Simulation summary

Mg4Pt2GeSi in P-6m2 / DFT-r2SCAN / shortest Pt–Ge distance 2.50 Å / shortest Pt–Si distance 2.50 Å / shortest Mg–Mg distance 2.80 Å / shortest Mg–Pt distance 2.83 Å
SrZrBi in P4/nmm, No. 129 / r2SCAN+rVV10 / principal EFG component Vzz at the Sr site -2.34 ×10²¹ V/m² / asymmetry parameter of the electric field gradient at Sr 0.00 / unsigned quadrupole coupling constant (QCC) of Sr 17.2 MHz / highest nuclear quadrupole resonance frequency of strontium 2.87 MHz / principal EFG component Vzz at the Zr site 3.80 ×10²¹ V/m² / asymmetry parameter of the electric field gradient at Zr 0.04
monolayer PtS2 on IrTe2 / r2SCAN+rVV10 / unrelaxed W_sep 0.342 J m⁻² / interlayer spacing at the contact 3.12 Å / contact work function 5.127 eV
La3As2 in R-3m / r2SCAN+rVV10 / partial DOS of La 5d states at EF per eV and La atom 0.41 / partial DOS of La 4f states at EF per eV and La atom 0.048 / partial DOS of As 4s states at EF per eV and As atom 0.006 / partial DOS of As 4p states at EF per eV and As atom 0.054
Rb2ZnNp3O12 in C2/m, No. 12 / DFT-r2SCAN / formation energy from the elements -2.6 eV atom⁻¹
CdGaSbTe in R3m, No. 160 / r2SCAN+rVV10 and r2SCAN / maximum thickness-shear-mode (TSM) coupling coefficient k² 0.3 % / largest effective e31 of a substrate-clamped film 0.12 C/m² / largest piezoelectric energy harvesting (PEH) figure of merit 0.1 GPa
CuCr4TiSe8 in F-43m, No. 216 / DFT-r2SCAN / 3d-projected electron count per Cu site in the occupied bands 9.7 / occupied Cu 3d band centre relative to EF -2.21 eV / 3d-projected electron count per Cr site in the occupied bands 4.7 / occupied Cr 3d band centre relative to EF -2.68 eV / 3d-projected electron count per Ti site in the occupied bands 2.7 / occupied Ti 3d band centre relative to EF -2.24 eV
Pd3In in Pm-3m, No. 221, -0.8% [110] uniaxial strain / DFT-r2SCAN / min. optical phonon freq. at Γ (imag. as negative) 117.5 1/cm
K2PbCr2O8 in R-3m, No. 166 / DFT-r2SCAN / electron band mass 2.00 m0
Na2Ni2PtO6 in C2/m, No. 12 / DFT-HSE06 / calculated energy band gap 2.1 eV
MnCr2TiO6 in R3, No. 146 / r2SCAN+U / effective hole mass parallel to the ab plane 6.9 m0 / hole mass parallel to the c-axis 2.1 m0
Ca2AlRuO6 in C2/m, No. 12 / DFT-r2SCAN / distance to the convex hull 0.0 meV/atom / E_coh 5.72 eV atom⁻¹ / ρ_calc 4.71 g/cc
Be2PN3 in Cmc2_1, No. 36 / DFT-r2SCAN / magnetic moment 0.0 μB per atom
Co4Ga3Sn in R-3m, No. 166 / DFT-r2SCAN / cell volume per atom 13 A^3/atom
TiW2Te2Se4 in P3m1, No. 156 / r2SCAN+rVV10 / calculated Eg^SOC 0.00 eV
4H-carborundum in P6_3mc, No. 186, B–O complex (B_{Si}–O_{i}) / DFT-HSE06 (remark: B_Si–O_i(+1) can rearrange into a lower defect; B_Si–O_i can rearrange into a lower defect) / charge-state transition level (0/+1) referenced to the VBM 0.78 eV / charge-state transition level (0/+1) under the CBM 2.36 eV
Ba3Pt2Bi7 in P2/m, No. 10 / r2SCAN+rVV10 / ωp 3.09 eV / rms electron group velocity at EF 4.88 ×10⁵ m/s / product of electrical resistivity ρ and carrier mean free path λ 26.6 ×10⁻¹⁶ Ω m² / smallest principal plasma frequency 2.48 eV / ωp,max 3.36 eV / resistivity × MFP along the best axis 22.8 ×10⁻¹⁶ Ω m²
KLiS in P4/nmm / DFT-r2SCAN / G-modulus 19.1 GPa / elastic modulus 47.4 GPa / ν 0.24 / ρ_calc 2.01 g/cc / modulus of hydrostatic compression 30.6 GPa / universal anisotropy index A^U 0.40
K2(OH)Br in P2_1/m, No. 11, O-site Cl (Cl_{O}) / r2SCAN with HSE06 band edges / no-phonon line energy for hole trapping by the defect in charge state 0 3.40 eV / relaxation energy E_rel (hole capture, initial charge 0) 3.26 eV
Ga2AlAsSb2 in P3m1, No. 156, +2.25% axial strain along [0001] at fixed cross-section / PET-OMat-S (machine-learned potential) / min. optical phonon freq. at Γ (imag. as negative) 45.10 1/cm
Sc4HfAl3 in P4/mmm, No. 123 / DFT-r2SCAN / real part of the relative permittivity at 633 nm -3.2 / imaginary part of the dielectric function at 633 nm 24
Pt10GaPb in Pmmm, No. 47 / DFT-PBEsol / cell volume per atom 16 A^3/atom
CaUSbO2 in I4mm, No. 107 / DFT-HSE06 / calculated energy band gap 0.0 eV
NiAg2CuSn4 in C2/m, No. 12 / SevenNet-l3i5 (machine-learned potential) / bulk modulus K 63 GPa